First-principles data

With r²SCAN+D3(BJ), we obtain for SnMoS4 in Pm a cell volume V (6 atoms) of 123.2 Å³ and a volume per atom of 20.53 Å³. Calculations on TaW3S8 in Pmm2 with GFN1-xTB (tight binding) yield a cell volume V of 202.1 Å³ and a number of formula units Z of 1. Calculations on Ir5Ni24 in I-43m, cubic with r²SCAN yield a cell volume V (58 atoms) of 654.8 Å³. With r²SCAN, we obtain for AlSr2BaO4F in I4/mcm, tetragonal a cell volume V (Z = 4) of 533.9 Å³. Calculations on vacancy-ordered double perovskite Cs2TeBr6 in Fm-3m with PET-MAD-S 1.6+D3(BJ) (machine-learned potential) yield a cell volume V (Z = 4) of 1295 Å³. With PBE, we obtain for Al12As9SbP2 in Pm a cell volume V of 564.5 Å³ and a number of formula units Z of 1. With r²SCAN, we obtain for magnesium telluride in P4_2/mnm, tetragonal a cell volume V (Z = 4) of 281.2 Å³. With CHGNet 0.3.0 (machine-learned potential), we obtain for NbTaY2O8 in C222, orthorhombic a cell volume V of 366.1 Å³ and a number of formula units Z of 2. Calculations on body-centered cubic magnesium metal with PBE yield a cell volume V of 45.64 Å³ and a number of atoms in the cell of 2. With r²SCAN, we obtain for Ir3W2B5 in P-6m2, hexagonal a cell volume V (Z = 1) of 108.8 Å³. Calculations on CuCs2Sb in Cmcm, orthorhombic with r²SCAN+rVV10 yield a cell volume V (Z = 4) of 624.3 Å³. With BEEF-vdW, we obtain for GaLa4Mg in P4/mmm, tetragonal a cell volume V (6 atoms) of 191.7 Å³. Calculations on AgLiTa2S6 in Cmmm with PET-OMAD-S (machine-learned potential) yield a cell volume V (20 atoms) of 393.6 Å³ and a volume per atom of 19.68 Å³. With r²SCAN, we obtain for LaRh3Ga2 in P6/mmm a cell volume V (6 atoms) of 104.9 Å³ and a volume per atom of 17.49 Å³. Calculations on Ag2PS4 in I-42m, tetragonal with r²SCAN yield a cell volume V (14 atoms) of 330.4 Å³. With HSEsol, we obtain for potassium enneachloroditungstate(III) in P6_3/m, hexagonal a cell volume V (Z = 2) of 720.2 Å³. With r²SCAN+rVV10, we obtain for Th2CsAs2P in P-3m1, trigonal a cell volume V of 191.6 Å³, a number of formula units Z of 1 and a volume per atom of 31.93 Å³. Calculations on Mg10SeSTe8 in C222, orthorhombic with PET-OMat-S+D3(BJ) (machine-learned potential) yield a cell volume V of 1239 Å³ and a number of formula units Z of 2. With PET-OMat-S (machine-learned potential), we obtain for TiKSe2 in R3m, rhombohedral a cell volume V (hexagonal axes, Z = 3) of 294.5 Å³. Calculations on Pd3LaSi in P4/nmm, tetragonal with r²SCAN yield a cell volume V (10 atoms) of 187.8 Å³. Calculations on In2BAlSb4 in Pm, monoclinic with r²SCAN yield a cell volume V of 233.8 Å³ and a number of formula units Z of 1. Calculations on MgCdGe2BiAs3 in P1, triclinic with PET-OMat-S (machine-learned potential) yield a cell volume V (Z = 1) of 225.0 Å³. With PBEsol, we obtain for NbTiN2 in P-6m2 a cell volume V of 40.39 Å³, a number of atoms in the cell of 4 and a volume per atom of 10.10 Å³. With PET-OMAD-S (machine-learned potential), we obtain for Al5AuIrLa in Imm2, orthorhombic a cell volume V of 296.5 Å³ and a number of formula units Z of 2.